r²SCAN gives Cr2B3 (Cmcm) (uniaxial strain ∥ [010]: -1%) a distance from boron to the furthest atom in its first coordination sphere of 1.759 Å and a mean ε_trans of 0.241 %.
r²SCAN predicts that Ca5Pt2In (I4/mcm) has a C11 of 64.5 GPa, a C12 of 39.7 GPa, a C13 of 28.1 GPa, a C33 of 59.4 GPa, a C44 of 25.5 GPa and a C66 of 31.6 GPa.
r²SCAN predicts that BeSeO3·H2O (P212121) (T = 300 K) has a 100 × F_cubic/F_harmonic at classical thermal displacements of 16.
r²SCAN predicts that Ag2GeS3 (Cmc21) (remark: signs depend on the cell's orientation) has an electronic EO coefficient r51^el of 2.25 pm/V, an electronic EO coefficient r33^el of -1.75 pm/V, an electronic EO coefficient r13^el of 2.51 pm/V, an electronic EO coefficient r23^el of 2.31 pm/V and an electronic EO coefficient r42^el of 2.14 pm/V.
r²SCAN predicts that VMnFe (P3m1) has an E_form of -0.12 eV/atom.
GGA-PBEsol gives Zr2TiBi (Cmcm) (uniaxial strain ∥ [001]: -0.75%) a distance from zirconium to the furthest atom in its first coordination sphere of 3.410 Å and a mean ε_trans of 0.336 %.
r²SCAN predicts that MgNbNi2 (P4/mmm) has an E_form of -0.12 eV/atom.
r2SCAN+rVV10 predicts that K3H2I (P-3m1) has a computed minimum vertical band gap in the presence of SOC of 3.74 eV.
r²SCAN predicts that ZnMoN2 (P63mc) has a mass per unit volume of 7.52 g/cc and a cohesive energy per atom of 4.59 eV/atom.
r²SCAN predicts that ScZnGaGe (Pmmm) has an incompressibility of 85 GPa.
r2SCAN+rVV10 with HSE06 band edges gives the InGaP2 (112) [zincblende (110)]/PtO2 (100) interface an Ev(InGaP2) - Ev(PtO2) of 0.51 eV and an Ec(InGaP2) - Ec(PtO2) of 0.18 eV.
r2SCAN+rVV10 with HSE06 band edges predicts that Li on the Mg site (Li_Mg) in Mg2CdZnSe4 (I-42m) (remark: further charges may be stable) has a number of unpaired electrons in the 0 charge state of 1 and a number of unpaired electrons in the -1 charge state of 0.00.
r2SCAN+rVV10 predicts that a film of trigonal SiO2 (10-10) on TiAl (101) (remark: an idealized interface; this method failed its lab check) has a clamped-ion inverse interface capacitance of -2.8 m²/F and an interface contribution to EOT (frozen ions) of -1.0 Å.
r2SCAN+rVV10 predicts that TeOF2 (P21) has an averaged Te self-IFC of 433 N/m, an averaged O self-IFC of 264 N/m and an averaged F self-IFC of 106 N/m.
HSE predicts that a neutral Y vacancy (next to 3 P and 2 Se) in Y8P4Se3 (C2/m) (30-atom cell, from the pure elements) (remark: doubtful: it includes the strain energy of another functional's geometry) has an E_f of 3.20 eV.
r2SCAN + spin-orbit coupling predicts that Sr2MnSn2O8 (C2/m) has an orbital moment of Mn with magnetisation in the [−0.01 1 −0.04] direction of -0.016 μ_B.
r²SCAN gives Ni2TiGa (P63/mmc) a N_3d(EF) of Ni in states/(eV·Ni atom) of 0.41, a N_3d(EF) of Ti in states/(eV·Ti atom) of 0.95, a N_4s(EF) of Ga in states/(eV·Ga atom) of 0.019 and a N_4p(EF) of Ga in states/(eV·Ga atom) of 0.51.
r²SCAN predicts that SrCaGeS4 (P21/m) has a mass per unit volume of 3.21 g/cc.
r2SCAN with HSE06 band edges predicts that interstitial O in LuNbO4 (P2/c) has a ZPL (e⁻ capture at q = -1) of 2.62 eV, a Franck–Condon shift for electron capture at charge -1 of 1.43 eV, an average vibrational quantum for electron capture by a centre of charge -1 of 71 meV, a lower-bound estimate of the Huang–Rhys parameter S for electron trapping in charge state -1 of 20.1, a classical nonradiative multiphonon (NMP) barrier for electron capture in charge state -1 of 0.25 eV and an emission peak energy for radiative electron capture in charge state -1 of 1.19 eV.
r²SCAN gives CsInGe (P4/nmm) a R(450 nm) of 49 %, a R(550 nm) of 52 %, a R(633 nm) of 54 % and a R(650 nm) of 53 %.
r²SCAN gives Cu2GaSe2S (Cc) an incompressibility of 76 GPa.
r2SCAN+rVV10 shifted to the HSE06 gap gives Sr2AgCl6 (P21/c) a long-wavelength index of refraction of 1.98, an electronic part of the relative permittivity (εel) of 3.93, a real part of the complex refractive index at 589 nm of 2.08, an optical anisotropy Δn in the long-wavelength limit of 0.243, a birefringence at 589 nm of 0.331 and a photon energy at which the direct absorption coefficient reaches 1 μm⁻¹ of 1.66 eV.
HSE gives Mo on the vanadium site (Mo_V) in YVO4 (Cmcm) (remark: further charges may be stable) a transition level ε(+1/0) measured from the VBM of 4.27 eV and a transition level ε(+1/0) measured down from the CBM of 0.61 eV.
r²SCAN predicts that BaAuAlGe2 (I4mm) has a shear modulus of elasticity of 36.5 GPa, a Young modulus of 93.2 GPa, a Poisson ratio of 0.28, a mass per unit volume of 7.41 g/cc, an inverse volume compressibility of 69.6 GPa and a universal anisotropy of 0.31.